formula	symmetry	functional	result
NbTa2Si2	P4/mbm	HSE06	unit-cell volume 156.5 Å³; number of formula units Z 2
half-Heusler PtScSb	-	r2SCAN	conventional cell volume 256.3 Å³; number of atoms in the cell 12
CdAgLaSb2	P3m1	PBEsol	volume of the conventional unit cell 137.5 Å³; number of atoms in the cell 5
RuWO4	Cmmm	PET-MAD-S 1.6 (machine-learned potential)	volume of the unit cell (12 atoms) 130.7 Å³
lanthanum orthoferrite (LaFeO3)	Imma	BEEF-vdW	volume of the unit cell (20 atoms) 241.8 Å³; volume per atom 12.09 Å³
HgBi4S7	Cm	r2SCAN+rVV10	cell volume V 607.4 Å³; number of atoms in the cell 24
Y2ScInN4	I-4m2	PBEsol	cell volume 210.7 Å³; number of formula units Z 2; volume per atom 13.17 Å³
Ca3LaMnBi5	Amm2	r2SCAN	conventional cell volume 1290 Å³; number of formula units Z 4
CrRb2BrCl3	Aea2	r2SCAN+U+rVV10	cell volume 826.3 Å³; number of atoms in the cell 28
K2MgTe2	Ibam	r2SCAN+rVV10	unit cell volume (20 atoms) 738.6 Å³
Hf2CN	I41/amd	PBEsol	conventional cell volume 188.4 Å³; number of atoms in the cell 16; volume per atom 11.77 Å³
AlCu2BSe4	I-4	r2SCAN	cell volume V 306.7 Å³; number of formula units Z 2; volume per atom 19.17 Å³
C8H6N2O2	P-1	r2SCAN+rVV10	cell volume (Z = 2) 346.0 Å³; volume per atom 9.610 Å³
Mn4Co5Si4	P-43m	r2SCAN	conventional cell volume (Z = 1) 163.7 Å³
K6PdTe2	P-6	r2SCAN+rVV10	unit-cell volume (Z = 1) 342.1 Å³
AlTlO2	Fd-3m	HSE06	cell volume (Z = 8) 514.2 Å³